Calculated properties

a-Si0.8Mg0.2O0.957N0.562 / HSE06 (remark: a learned potential made the glass) / calculated energy gap including band tails 4.365 eV
a-Si0.79Mg0.21O1.583N0.138 / HSE06 (remark: a learned potential made the glass) / calculated energy gap including band tails 5.025 eV
amorphous 37Al2O3–31.5SiO2–31.5SrO (mol%) / HSE06 (remark: a learned potential made the glass) / calculated energy gap including band tails 5.296 eV
amorphous 81SiO2–19Ta2O5 (mol%) / HSE06 (remark: a learned potential made the glass) / calculated energy gap including band tails 5.311 eV